Calculations on RaCrS<sub>2</sub> (radium chromium sulfide) (P4/nmm) (FM) with HSE06 (remark: doubtful: it includes the strain energy of another functional's geometry) yield a formation energy of -1.6 eV atom⁻¹.
Calculations on Ca<sub>5</sub>Ta<sub>4</sub>O<sub>15</sub> (calcium tantalum oxide) (P-3c1) with r2SCANh yield a formation energy of -3.3 eV atom⁻¹.
Calculations on the Mn-Co-Sn compound MnCo<sub>2</sub>Sn<sub>3</sub> (Cmmm) with PBEsol yield a formation energy of -0.1 eV atom⁻¹.
Calculations on In3AlN3Sb (R3m) with MACE-MPA-0 (machine-learned potential) yield a formation energy of -0.1 eV atom⁻¹.
Calculations on Cs<sub>2</sub>CdSnTe<sub>4</sub> (cesium cadmium tin telluride) (C2/c) with HSE06 yield a formation energy of -0.8 eV atom⁻¹.
With r2SCAN, we obtain for Ta<sub>4</sub>OsSi<sub>3</sub> (tantalum osmium silicide) (I4/mcm) a formation energy of -0.6 eV atom⁻¹.
With rev-vdW-DF2, we obtain for GeHf<sub>4</sub>S<sub>7</sub>Se<sub>3</sub> (P3m1) a formation energy of -1.3 eV atom⁻¹.
With r2SCAN+SOC, we obtain for Au5Ga2Ge2 (C2/m) (remark: doubtful: it includes the strain energy of another functional's geometry) a formation energy of 0.0 eV atom⁻¹.
With vdW-DF3-opt2, we obtain for In<sub>4</sub>S<sub>3</sub>SeTe<sub>2</sub> (R3m) (remark: doubtful: it includes the strain energy of another functional's geometry) a formation energy of -0.4 eV atom⁻¹.
Calculations on HfCoSn (F-43m) with r2SCAN yield a formation energy of -0.4 eV atom⁻¹.
With HSE06, we obtain for SrRuHgH<sub>6</sub> (strontium ruthenium mercury hydride) (R3m) a formation energy of -0.3 eV atom⁻¹.
Calculations on Sr2PbMnO6 (P21/c) with r2SCAN+U yield a formation energy of -2.2 eV atom⁻¹.